Computed values

Compound; Symmetry; Case; Theory; Remark; Result
rhombohedral Sc4Ru3Al; R-3m, #166; -; DFT-r2SCAN; -; "imaginary part of the interband dielectric function at 3 eV 14; imaginary part of the interband dielectric function at 5 eV 9.9"
orthorhombic Gd2HgPb3; Cmmm, #65; -; DFT-r2SCAN; -; density of states at the Fermi level 0.48 per eV per atom
Ba2BiO4; P1; O vacancy, site 1a at 0.66 0.68 0.86; r2SCAN with HSE06 band edges; further charges may be stable; "(2−/0) defect level above the top of the valence band 0.60 eV; (2−/0) defect level below the bottom of the conduction band 0.06 eV"
tetragonal CsFeF4; P4/nmm, #129; -; r2SCAN+U; -; formation energy from the elements -2.85 eV per atom
hexagonal FePt3; P63/mmc, #194; -; DFT-r2SCAN; -; "elastic constant C11 355 GPa; elastic constant C12 180 GPa; elastic constant C13 185 GPa; elastic constant C33 387 GPa; elastic constant C44 53.8 GPa"
triclinic Ca8Ga3; P-1, #2; -; DFT-r2SCAN; -; atomic volume 30.5 Å³/atom
Pb4SnSe5; R-3m; at 4.5 GPa; DFT-HSE06; -; (V − V_0)/V_0 -7.236 %
tetragonal Mg5Se2Te3; I-4m2, #119; -; DFT-HSE06; -; "calculated smallest valence-to-conduction band gap at the same k-point 3.049 eV; modulus of rigidity (Hill average) 14.67 GPa; Young's modulus E in the Hill approximation 39.34 GPa; single-crystal elastic constant C11 65.82 GPa; single-crystal elastic constant C12 24.10 GPa; single-crystal elastic constant C13 35.49 GPa"
Al4P3Sb; I-42m; -; PBEsol on HSE06 bands + spin-orbit coupling; -; "μ_n (directional avg., T = 300 K) 838.9 cm²/Vs; electron mobility in the ab plane at 300 K 716.1 cm²/Vs; μ_e along c at 300 K 1084 cm²/Vs; p-type carrier mobility at 300 K (orientational average) 174.6 cm²/Vs; mobility of holes parallel to the basal plane at T = 300 K 187.1 cm²/Vs; μ_h along c at 300 K 149.6 cm²/Vs"
tetragonal Ca3YZn4; P4/mmm, #123; -; DFT-r2SCAN; -; "shear modulus 28.7 GPa; E 70.2 GPa; Poisson's ratio (μ) 0.22; ρ 4.08 g/cm3; bulk modulus under hydrostatic loading 42.1 GPa; universal anisotropic index 0.51"
monoclinic La6Ru2Zn; C2/m, #12; -; SOGGA; -; electronic DOS in a window of about ±0.4 eV centered on the Fermi energy 1.020 states/eV per atom
trigonal RbNaIrF6; P312, #149; neutral lithium interstitial (Li_i), 27-atom cell, from the pure elements; DFT-PBEsol; -; E_form -3.29 eV
tetragonal Ag6GaSb; P4/mmm, #123; -; DFT-r2SCAN; -; "n(Ag 4d) per atom summed over filled states 9.8; Ag 4d-band center vs. E_F (occupied states) -4.96 eV; n(Ga 4s) per atom summed over filled states 1.5; Ga 4s-band center vs. E_F (occupied states) -6.32 eV; n(Ga 4p) per atom summed over filled states 2.5; Ga 4p-band center vs. E_F (occupied states) -3.32 eV"
tetragonal HgZnTe2; P-4m2, #115; conduction electrons; r2SCAN + spin-orbit coupling; The undoped crystal's own electrons and holes change the coefficient by 10 μV/K or more up to 10¹⁸ per cm³ at 900 K, and the second set's often at heavier doping and lower temperature too. Those values hang on the gap, and on giving electrons and holes the same relaxation time. r2SCAN usually makes a gap too narrow. HSE06 gives these bands a gap of 0.67 eV; "peak relaxation-time-normalized power factor at 600 K with S at least 100 μV K⁻¹ in absolute value 2.1 ×10¹⁰ W/(m K² s); peak relaxation-time-normalized power factor at 900 K with S at least 100 μV K⁻¹ in absolute value 5.6 ×10¹⁰ W/(m K² s)"
MgCu2-type YbFe2; -; -; DFT-r2SCAN; -; DOS at E_F with SOC 1.42 per eV per atom
SrAg6Sn2; P4/mmm; -; DFT-r2SCAN; -; formation energy from the elements -0.17 eV per atom